DFT results

r2SCAN+U gives MnFeTi2O6 in P1, triclinic a calculated band gap of 2.10 eV.

r2SCAN gives Ba(SCN)Cl in P2_1/m, monoclinic a net moment of 0.00 μB per atom.

PBEsol predicts that PtAg2 in P-3m1, trigonal (in the unit cell of PtCu2) has a mean distance to the nearest neighbour of 2.584 Å and a mean distance from the Ag site to its 12 nearest neighbours of 2.625 Å.

r2SCAN+rVV10 with independent particles and HSE06's gap, at long wavelengths gives ordered SiI0.5Cl0.5 in P3m1, trigonal a long-wave birefringence by independent particles of 0.001 and a long-wave refractive index by independent particles of 2.39.

GW (G₀W₀@PBE) gives zinc blende beryllium selenide a calculated band gap of 3.71 eV. In experiments on BeSe (F-43m), the band gap is 4.0 eV.

r2SCAN gives ordered Ga0.5Al0.5P in P-4m2, tetragonal ((110) plane strained biaxially by +3.6%) a mean electron mass of 0.34 electron masses.

r2SCAN gives Li2Ga2O(BO3)2 in Ama2, orthorhombic a volume of 11.9 Å³ per atom.

PBEsol gives Zr2Mo2CN in I-4m2, tetragonal a lowest optical phonon at the zone centre (negative if imaginary) of 127.8 cm⁻¹.

r2SCAN predicts that the (111) surface of SrPt2 in Fd-3m has a work function of 2.67 eV.

HSE06 predicts that SrGa2SnO6 in R-3, rhombohedral has a volume of 13.9 Å³ per atom.

r2SCAN+rVV10 gives potassium tetrafluorobromate (KBrF4) in I4/mcm, tetragonal a density of 3.18 g/cm³, an energy above competing phases of -73 meV/atom and a cohesive energy of 2.77 eV/atom.

PBE0@PBE gives the (100) surface of K2PtH4 in I4/mmm (5.7 Å film) a calculated smallest direct gap of 5.079 eV.

PBE gives cubic aluminum arsenide (+1.5% strain applied along the [001] axis) an energy relative to the unstrained cell of 1.211 meV/atom and a uniaxial stress, positive in tension of 1.119 GPa.

r2SCAN gives UTa3C2N2 in P-6m2, hexagonal an energy above competing phases of 48 meV/atom and a states at Fermi level of 0.15 per eV per atom.

r2SCAN gives TlNO3 in P31 an energy above competing phases of -78 meV/atom.

PBE+D3(BJ) gives a sheet of zirconium disulfide (ZrS2) in P6_3/mmc, hexagonal (number of layers: 1) a cleavage energy of 0.39 J/m².